First-principles data

## SrCa3Ge6 in Pm
r2SCAN results
volume of the conventional unit cell (10 atoms): 285.0 Å³

## LaZr2Si in Cmcm, no. 63
PBEsol results
volume of the conventional unit cell: 376.1 Å³
number of formula units Z: 4

## GaInN2 in R3m, no. 160
PBEsol results
volume of the conventional unit cell (hexagonal axes, 12 atoms): 160.9 Å³

## Sc2ZrIr in Pnma
r2SCAN results
volume of the conventional unit cell: 346.6 Å³
number of formula units Z: 4
volume per atom: 21.66 Å³

## KBeCrTe3 in Cmcm, no. 63
r²SCAN+rVV10 results
volume of the conventional unit cell: 656.4 Å³
number of formula units Z: 4
volume per atom: 27.35 Å³

## Mg2SCl2 in P-3m1
r²SCAN+rVV10 results
volume of the conventional unit cell (Z = 1): 101.5 Å³
volume per atom: 20.30 Å³

## TlAsS2 in R3m, no. 160
r2SCAN results
volume of the conventional unit cell (hexagonal axes, 12 atoms): 278.7 Å³
volume per atom: 23.23 Å³

## Zr3In3Al2 in P-62m
vdW-DF3-opt2 results
volume of the conventional unit cell (8 atoms): 166.7 Å³

## AgNCO in P21/m
HSE06+D3 results
volume of the conventional unit cell: 127.6 Å³
number of formula units Z: 2

## Ba2Cu3 in Cmcm, no. 63
r2SCAN results
volume of the conventional unit cell (20 atoms): 577.2 Å³

## VW in Pm-3m, no. 221
PBEsol results
volume of the conventional unit cell: 28.36 Å³
number of atoms in the cell: 2

## Ru5Pt in P-6m2
rev-vdW-DF2 results
volume of the conventional unit cell (6 atoms): 82.99 Å³

## hcp gold in P63/mmc, no. 194
optB88-vdW results
volume of the conventional unit cell (2 atoms): 35.93 Å³

## Y2Ni3ZnGe4 in P-4m2, no. 115
r²SCAN+rVV10 results
volume of the conventional unit cell: 160.5 Å³
number of atoms in the cell: 10
volume per atom: 16.05 Å³

## RuAgCu2 in P2/m
PBEsol results
volume of the conventional unit cell: 53.46 Å³
number of formula units Z: 1
volume per atom: 13.37 Å³

## fluorite-type germanium dioxide
LDA results
volume of the conventional unit cell (12 atoms): 105.7 Å³

## corundum-type V2O3 in R-3c
PET-OMat-S (machine-learned potential) results
remark: doubtful: it relaxed to a cell whose proportions differ from the given one's by over 8%
volume of the conventional unit cell (hexagonal axes, Z = 6): 321.7 Å³

## InAl2P2As in Imm2, no. 44
r²SCANh results
volume of the conventional unit cell (12 atoms): 273.6 Å³

## SmPdH3 in Cmcm
HSE06+D3 results
volume of the conventional unit cell (Z = 4): 207.0 Å³

## VCoB in P-62m
r2SCAN results
volume of the conventional unit cell: 84.96 Å³
number of atoms in the cell: 9

## YbAl2S4 in Cccm
r2SCAN results
volume of the conventional unit cell (Z = 4): 605.1 Å³
volume per atom: 21.61 Å³

## MnFeNi6 in Fm-3m, no. 225
PBEsol results
volume of the conventional unit cell: 343.1 Å³
number of atoms in the cell: 32

## Y3GaN in Pm-3m, no. 221
r²SCAN+rVV10 results
volume of the conventional unit cell (5 atoms): 105.3 Å³

## HfZrTi4N6 in C2
PET-OMat-S (machine-learned potential) results
volume of the conventional unit cell: 251.2 Å³
number of formula units Z: 2

## W6TeS3 in Amm2, no. 38
GFN1-xTB (tight binding) results
volume of the conventional unit cell: 332.5 Å³
number of formula units Z: 2

## GaBP2 in R3m, no. 160
MACE-MPA-0 (machine-learned potential) results
volume of the conventional unit cell (hexagonal axes): 190.1 Å³
number of atoms in the cell: 12

## Co4GaAl3 in Pmmm, no. 47
r2SCAN results
volume of the conventional unit cell: 90.33 Å³
number of atoms in the cell: 8
volume per atom: 11.29 Å³

## Rb4K2AsBi in P3m1, no. 156
MACE-MPA-0 (machine-learned potential) results
volume of the conventional unit cell (Z = 1): 372.3 Å³

## ScAg in Cmcm
PBEsol results
volume of the conventional unit cell (8 atoms): 157.8 Å³
volume per atom: 19.73 Å³

## BaRh2Si in R-3m, no. 166
r²SCAN+rVV10 results
volume of the conventional unit cell (hexagonal axes): 251.9 Å³
number of formula units Z: 3

## HgMgTe2 in P3m1, no. 156
PBEsol results
volume of the conventional unit cell (4 atoms): 136.1 Å³

## hafnium silicate in Cmmm, no. 65
PET-OMAD-S (machine-learned potential) results
volume of the conventional unit cell: 121.2 Å³
number of atoms in the cell: 12